Computed values

Calculations on Sc3Mo on amorphous ZrO2 with r2SCAN with HSE06 band edges (remark: a learned potential made the glass; doubtful) yield a p-type barrier height of 4.29 eV.
With r2SCAN with hybrid band edges, we obtain for a 4H-SiC channel with an a-AlTaO4 dielectric (remark: a learned potential made the glass) a hole barrier height of 2.711 eV.
With r2SCAN with hybrid band edges, we obtain for a 4H-SiC channel with an a-B2Si2O7 dielectric (remark: a learned potential made the glass) a hole barrier height of 3.48 eV.
With r2SCAN with hybrid band edges, we obtain for a 4H-SiC channel with an a-Hf0.5Ti0.5O1.71N0.19 dielectric (remark: a learned potential made the glass) a hole barrier height of 1.441 eV.